Simulation summary

CoSiTa (Pnma)
functional: DFT-r2SCAN
net magnetization: 0.00 μB per atom

AsCaFMgO4 (C2/c), Mo substitutional on As
functional: r2SCAN with HSE06 band edges
zero-phonon energy for hole capture at a centre of charge 0: 4.55 eV
relaxation energy for hole capture in charge state 0: 1.63 eV
average phonon energy ⟨ħω⟩ for hole trapping at a defect of charge 0: 77 meV
lower limit of the Huang-Rhys parameter for hole capture at q = 0: 21.2
peak photon energy emitted if hole capture by the 0 charge state is radiative: 2.92 eV

NaCl-type scandium monoselenide
functional: DFT-r2SCAN
relative spread of the superconducting gap over the Fermi surface (r2SCAN, with any SOC correction): 62 %
clean-limit London penetration depth (r2SCAN, with any spin-orbit correction): 51 nm
clean-limit coherence length (r2SCAN, with any SOC correction): 31 nm
r2SCAN logarithmically averaged phonon energy ħω_log, with the spin-orbit coupling correction if any: 8.0 meV

FrMoO8S2 (P-3)
functional: r2SCAN+U
magnetisation μ_0M: 0.18 T